compound & functional & work of separation W_sep [J m⁻²] & minimum distance across the interface d_min [Å] & interface dipole Δ [eV] \\
\hline
orthorhombic Sr2Sn(001) with a tetragonal AlInP2(001) [zincblende (100)] overlayer & r²SCAN+rVV10 & 1.30 & 2.75 & 1.92 \\
hexagonal MoTe2(0001) with an orthorhombic AlGaN2(010) [wurtzite (10-10)] overlayer & r²SCAN+rVV10 & 0.480 & 3.35 & 0.186 \\